First-principles data

* tetragonal Ba2YB18 (#123): r2SCAN formation energy per atom -0.5 eV/atom
* tetragonal RbNbO3 (#99): r2SCAN formation energy per atom -2.7 eV/atom
* orthorhombic Sb3O7 (#74): r2SCAN formation energy per atom -1.3 eV/atom
* CuHgMn2O6 (C2/m): r2SCANh formation energy per atom -1.4 eV/atom
* tetragonal PbS2 (#140): r2SCAN formation energy per atom -0.4 eV/atom
* monoclinic GeWO5 (#4): r2SCAN+rVV10 formation energy per atom -2.1 eV/atom
* tetragonal VFePt2 (#123): LDA (remark: doubtful) formation energy per atom -0.4 eV/atom
* cubic Laves phase HfZn2: rev-vdW-DF2 formation energy per atom -0.2 eV/atom
* Ti2PoO6 (C2/c): r2SCANh formation energy per atom -2.6 eV/atom
* LiBePO4 (R3): r2SCAN formation energy per atom -2.7 eV/atom
* tetragonal Mg5GaSn (#123): OFR2 formation energy per atom -0.1 eV/atom
* ammineite (Cu(NH3)2Cl2): r2SCAN+U+rVV10 formation energy per atom -0.6 eV/atom; vs lab value: Cu(NH3)2Cl2 (phase not stated): formation enthalpy -491 kJ/mol (single crystal)
* tetragonal KGaSe2 (#140): vdW-DF (remark: doubtful: it includes the strain energy of another functional's geometry) formation energy per atom -1.0 eV/atom
* cubic NaSrAs (#216): RPA@r2SCAN formation energy per atom -1.0 eV/atom
* tetragonal CaAl2Te4 (#125): r2SCAN+rVV10 formation energy per atom -0.9 eV/atom
* trigonal GaAl5Sb3As3 (#156): WC (remark: doubtful: it includes the strain energy of another functional's geometry) formation energy per atom -0.2 eV/atom